DFT results

At the r²SCAN level, MgGa2TiO6 (P-1) shows an energy relative to competing phases of 29 meV/atom and an energy of cohesion of 5.56 eV/atom.